First-principles data

IO2 in P21/c
functional: r²SCAN+rVV10
K/G: 1.44
longitudinal sound velocity: 3.29 km s⁻¹
S-wave velocity V_S: 1.97 km s⁻¹
average elastic wave velocity v_m: 2.18 km s⁻¹
T_D: 259 K
amorphous limit of the lattice thermal conductivity: 0.64 W/m-K

1L-MoSe₂ contacted by Mo (111)
functional: r²SCAN+rVV10 with HSE06 band edges
remark: this method failed a lab check: a barrier's change between two contacts, against spectra
electron Schottky barrier: 0.756 eV
hole Schottky barrier: 1.049 eV

C₁₆H₁₆O₁₄U in P-1
functional: HSE06
theoretical direct band gap: 2.90 eV
theoretical SOC-corrected band gap: 2.72 eV
theoretical minimum vertical band gap in the presence of SOC: 2.72 eV

CaLaMg₆ in Amm2
functional: r2SCAN
remark: metallic, and in good metals electrons carry most of the heat
K/G: 2.16
longitudinal sound velocity: 4.68 km s⁻¹
S-wave velocity V_S: 2.50 km s⁻¹
average elastic wave velocity v_m: 2.80 km s⁻¹
T_D: 276 K
amorphous limit of the lattice thermal conductivity: 0.59 W/m-K